Q: What does DFT-r2SCAN give for Y3CoGa3 in C2/m?
A: The hydrostatic bulk modulus is 74.3 GPa.

Task: estimate the DFT-r2SCAN result for MgVIr2 in P4/mmm.
Answer: hydrostatic bulk modulus 184 GPa